Calculated properties

Formula; Symmetry; System; Functional; Result; experiment
ZnPtEr; Pnma; -; r2SCAN; "elastic constant C44 60.6 GPa; elastic constant C55 29.4 GPa; elastic constant C66 41.6 GPa"; -
Ho5Si2B8; P4/mbm; -; r2SCAN; "shear modulus of elasticity 109 GPa; Young modulus 258 GPa"; -
Rh2Sc; Fd-3m; -; r2SCAN; "shear modulus of elasticity 81.1 GPa; Young modulus 213 GPa; Poisson's ratio 0.31; density 8.58 g/cm³; incompressibility K 189 GPa; elastic anisotropy (universal index) 0.38"; -
Zr6RhCu5; Cmmm; -; r2SCAN; magnetic moment at the Rh site -0.09 μB; -
GaAs (gallium arsenide); P42/mnm; (100) facet, 10.4 Å slab; r2SCAN; E_surf 0.46 J m⁻²; GaAs (F-43m): surface energy 0.87 J/m² ((110) face, fracture energy, fracture experiments)
Cd3(AsO4)2 (cadmium arsenate); P21/c; F_{O}, crystallographic site 4e, x/a = 0.12, y/b = 0.56, z/c = 0.11; r2SCAN with HSE06 band edges; "transition level ε(+/-) measured from the VBM 2.91 eV; transition level ε(+/-) measured down from the CBM 0.60 eV"; -
CsBrF2; Pnnm; +1.5% biaxial strain parallel to (010), zero out-of-plane strain; r2SCAN; static dielectric constant 5.3; -
BeTi3B5; R32; -; r2SCAN; ΔHf -0.95 eV per atom; -
YBiO4; P2/c; neutral O vacancy, site 4g at 0.24 0.06 0.57, O-rich; r2SCAN; E_f 1.07 eV; -
NaTlV2Cl8; R-3; -; r2SCAN+U+rVV10; "energy above the ground-state hull 94 meV/atom; density 3.19 g/cm³; ΔHf (incl. SOC) -1.444 eV per atom"; -
Hf3Ge2; P4/mbm; -; r2SCAN, harmonic; "maximum phonon frequency (r2SCAN) 244 1/cm; lowest wavenumber of the cell-doubling phonons calculated with r2SCAN (negative if imaginary) 49 1/cm; r2SCAN upper-to-lower edge frequency ratio of the lowest phonon band gap (1 if no gap) 1.229"; -
NiTi2Si2; C2/m; -; HSE06; computed energy band gap 0.00 eV; -
GaYO3 (001); C2/c; top layer O, then O and O, from the bulk band edges; HSE06; surface electron affinity χ 1.91 eV; -
D019 Fe3Ge; P63/mmc; -; r2SCAN; "plasma energy 4.84 eV; rms Fermi velocity ⟨v_F²⟩^(1/2) 4.50 ×10⁵ m/s; figure of merit ρ0λ 11.3 ×10⁻¹⁶ Ω m²; lowest Drude plasma frequency 4.46 eV; maximum Drude plasma frequency 5.51 eV; figure of merit ρλ along the optimal transport axis 8.86 ×10⁻¹⁶ Ω m²"; -
Mn2O5P; Pnma; -; r2SCAN+U; "B/G ratio 2.82; speed of sound (longitudinal) 6.46 km s⁻¹; transverse sound velocity 3.17 km s⁻¹; Debye velocity 3.56 km s⁻¹; Debye temperature TD 465 K; minimum lattice thermal conductivity κ_min 1.4 W/(m·K)"; -
AgRhSrGe; P4/nmm; -; r2SCAN; "R(450 nm) 42 %; R(550 nm) 48 %; R(633 nm) 56 %; R(650 nm) 57 %"; -